Simulation summary

Q: What does r²SCAN give for NbMoSn2 (space group C2/m, #12)?
A: The magnetization M is 0.00 μ_B/atom.

Q: What does r²SCAN give for Ti6ON5 (space group C2/m)?
A: The mean atomic volume is 9.6 Å³ per atom.

Q: What does r²SCAN give for BaCuGaF6 (space group C2, #5) (remark: has imaginary modes; without LO-TO splitting)?
A: The ω_max(Γ) is 537 cm⁻¹.

Q: What does r²SCAN give for BaPt(SO4)2 (space group C2/m, #12)?
A: The E_above_hull is 30 meV/atom, the cohesive energy per atom is 4.72 eV atom⁻¹, the density ρ is 4.57 g/cm3 and the energy of formation including the spin-orbit interaction is -1.687 eV atom⁻¹.

Task: estimate the HSE06 + SOC result for holes in Ge2SeS (space group R3m).
Answer: S at carrier concentration 1e+18 cm⁻³ and T = 600 K 505 uV/K, S at carrier concentration 1e+19 cm⁻³ and T = 600 K 339 uV/K, S at carrier concentration 1e+20 cm⁻³ and T = 600 K 153 uV/K and S at carrier concentration 1e+21 cm⁻³ and T = 600 K 38 uV/K

Q: What does r²SCAN+rVV10 give for the Fe (110) (Im-3m)/CuAlSe2 (110) (I-42d) interface (remark: this method failed a lab check: work of separation)?
A: The work of separation is 2.09 J m⁻².

Task: estimate the r²SCAN shifted to the HSE06 gap result for barium bismuth oxyborate (BaBiBO4) (space group P21/m, #11).
Answer: refractive index n for 589 nm light polarised at 16° to the c axis 2.03, real part of the refractive index for E ∥ b at 589 nm 2.06 and index of refraction at 39° to the a-axis for a wavelength of 589 nm 2.08

Task: estimate the r²SCAN result for the (111) surface plane of ytterbium(II) bromide (YbBr2) (space group Pbcn, #60).
Answer: γ_surf 0.47 J m⁻²

Task: estimate the r²SCAN result for Ca4IrO6 (space group R-3c) (at 600 K).
Answer: phonon thermal conductivity 2.2 W/(m K), isotopically pure lattice thermal conductivity 2.2 W/(m K), polycrystalline lattice thermal conductivity (100 nm grain size) 2.0 W/(m K), phonon thermal diffusivity Dph 0.71 mm²/s, CV 3.09 MJ/(m³ K) and mode-heat-capacity-weighted average anharmonic linewidth as a percentage of frequency 5.4

Q: What does r²SCAN+rVV10 give for the AlAs (110) (F-43m)/InGaAs2 (112) (P-4m2) [zincblende (110)] interface?
A: The work of separation is 1.71 J m⁻², the minimum interfacial distance is 2.45 Å and the interfacial dipole shift is 0.0431 eV.

Task: estimate the rev-vdW-DF2 result for Ga substituting for Hg (4-fold site) in HgS (space group Pmn21) (1 in 12).
Answer: avg. dopant–NN distance (4 neighbors) 2.341 Å and relative variation of the volume per atom -3.749 %

Q: What does r²SCAN+rVV10 shifted to the HSE06 gap give for C13H12O5 (space group P21, #4)?
A: The real part of the refractive index for E ∥ b at 589 nm is 1.65, the refractive index n for 589 nm light polarised at 21° to the c axis is 1.73 and the index of refraction at 33° to the a-axis for a wavelength of 589 nm is 1.85.

Task: estimate the r²SCAN result for Sc3Ru2Zn (space group P4/mmm).
Answer: optical absorption per unit volume of a small spherical particle in water between 400 and 700 nm 16 μm²/μm³ and optical absorption per unit volume of a small spherical particle in water between 700 and 1350 nm 9.0 μm²/μm³

Task: estimate the r²SCAN+rVV10 result for C22H28I2N4O2PtS2 (space group P-1).
Answer: electron DOS mass mde 6.0 mₑ, electron effective density of states (Nc) at 300 K 3.7e+20 per cm³, energy difference between the first and second conduction bands 0.01 eV, hole mass 21 mₑ, valence band DOS mass 12 mₑ and valence-band effective DOS at 300 K 1e+21 per cm³

Q: What does r²SCAN+rVV10 give for Sc2Zr (space group C2/m, #12)?
A: The elongation of the equilibrium crystal habit is 1.01, the equilibrium crystal shape (ECS) flatness is 1.075, the surface area fraction of the dominant form on the equilibrium crystal shape is 18 %, the Wulff-averaged surface energy is 1.55 J m⁻², the energy of formation for a particle 5 nanometres in size is 0.293 eV atom⁻¹ and the sphericity of the equilibrium crystal shape is 0.95.

Q: What does r²SCAN give for AgCuHgGeTe4 (space group I-4, #82)?
A: The density ρ is 6.51 g/cm3 and the energy relative to competing phases is -1 meV/atom.

Task: estimate the r²SCAN result for Ta-doped Ir at 650 K.
Answer: grain-boundary segregation free energy ΔG_seg -0.248 eV, ΔE_seg (deepest site) -0.356 eV and misfit volume ΔV 2.865 Å^3

Q: What does r²SCAN with HSE06's shift give for amorphous 59Ta2O5–41Nb2O5 (mol%) (remark: a learned potential made the glass)?
A: The calculated Tauc bandgap Eg is 4.339 eV and the refractive index at a wavelength of 633 nm is 2.114.

Task: estimate the r²SCAN result for MoFeRh6 (space group P4/mmm).
Answer: EFG Vzz (Mo) 0.13 ×10²¹ V/m², molybdenum electric field gradient (EFG) asymmetry parameter 0.00, magnitude of the Mo quadrupole coupling constant 0.072 MHz, position of the highest-frequency peak in the molybdenum NQR spectrum 0.021 MHz, EFG Vzz (Fe) 0.88 ×10²¹ V/m² and iron electric field gradient (EFG) asymmetry parameter 0.00

Q: What does r²SCAN+D3(BJ) give for Ti3TeSe (space group Cmcm, #63)?
A: The density ρ is 5.716 g/cm3, the mean NN distance is 2.637 Å, the cell length a is 4.827 Å, the b is 17.40 Å, the c-axis length is 4.844 Å and the Ti-site bond distance averaged over the first neighbor shell is 2.913 Å.

Q: What does rVV10 give for perfluoronaphthalene (C10F8)?
A: The calculated bandgap energy is 2.91 eV.

Task: estimate the r²SCAN with HSE06 band edges result for S on F's site in SrYF5 (space group C2/c) (site 4e at 0 0.88 0.25) (remark: further charges may be stable).
Answer: emission FWHM at 300 K for electron capture in charge state 0 0.76 eV

Q: What does r²SCAN give for CaCuGa6 (space group P4/mmm, #123)?
A: The hyperbolic window width is 0.00 eV and the average interband ε₂ between 800 and 2500 nm is 35.

Task: estimate the PBEsol result for Ca2YS3 (space group P-3m1, #164).
Answer: stiffness matrix element C33 122.8 GPa, stiffness matrix element C44 62.57 GPa, direction-averaged ωp 3.512 eV, ab-plane unscreened plasma frequency 4.118 eV, intraband plasma frequency ωp (E ∥ c) 1.758 eV and bulk resistivity × MFP, directional mean 27.63 10⁻¹⁶ Ω m²

Q: What does r²SCAN give for AuAsSe (space group P21/m) (at 1.5 GPa) (remark: doubtful)?
A: The mean density of states in a window of roughly ±0.2 eV centred on EF is 0.408 states/eV per atom.

Q: What does PBEsol give for Zn(OH)Cl (space group Pna21, #33)?
A: The shear elastic modulus is 4 GPa and the modulus of elasticity is 11 GPa.

Task: estimate the LDA result for BaCaBO3F (space group P-6).
Answer: GH 35.88 GPa, E_VRH 95.40 GPa, stiffness matrix element C11 131.7 GPa, stiffness matrix element C12 64.46 GPa and stiffness matrix element C13 61.47 GPa

Task: estimate the r²SCAN result for CaMnO2 (space group R-3m, #166).
Answer: lowest optical phonon frequency 126 cm⁻¹

Task: estimate the r²SCAN result for CaLaIr (space group Pnma, #62).
Answer: formation energy from the elements -0.55 eV atom⁻¹

Task: estimate the r²SCAN result for InGa3Sb4 (space group R3m).
Answer: lowest zone-center optical phonon frequency (negative if imaginary) 32.72 cm⁻¹, lattice thermal conductivity (κxx + κyy + κzz)/3 at 300 K 14.98 W/(m K), basal-plane (⊥ c) lattice thermal conductivity at T = 300 K 16.42 W/(m K) and isotopically pure lattice thermal conductivity κ_pure at 300 K, averaged over x, y and z 15.20 W/(m K)

Q: What does r²SCAN+rVV10 give for Ba2(CN2)Cl2 (space group C2/m, #12)?
A: The formation energy from the elements is -1.88 eV atom⁻¹.

Q: What does r²SCAN+rVV10 give for KTlBr4 (space group Pnna)?
A: The E_above_hull is 0.0 meV/atom, the cohesive energy per atom is 2.61 eV atom⁻¹, the density ρ is 4.46 g/cm3 and the energy of formation including the spin-orbit interaction is -1.065 eV atom⁻¹.